DFT results

According to rVV10, GeGa3SbS7 [P3m1] has a cell volume (12 atoms) of 251.1 Å³ and a volume per atom of 20.92 Å³.
At the DFT-r2SCAN level, Li3Ni2Zn8 [I-43m] shows a cell volume of 687.4 Å³ and a number of atoms in the cell of 52.
According to DFT-r2SCAN, Hf4AsGeN2 [P-6m2] has a cell volume (Z = 1) of 122.0 Å³.
At the r2SCAN+rVV10 level, 1T-ZrTe2 [P-3m1] shows a cell volume (3 atoms) of 93.24 Å³ and a volume per atom of 31.08 Å³.
According to vdW-DF3-opt2, La2AsI2 [P-3m1] has a cell volume of 178.7 Å³ and a number of atoms in the cell of 5.
According to DFT-PBEsol, Zn3Se2Te [P3m1] has a cell volume of 145.3 Å³ and a number of formula units Z of 1.
At the r2SCAN+rVV10 level, MnNi6Cu [P4/mmm] shows a cell volume (8 atoms) of 86.54 Å³.
At the DFT-r2SCAN level, VMoC [R-3m] shows a cell volume (hexagonal axes, Z = 6) of 209.7 Å³.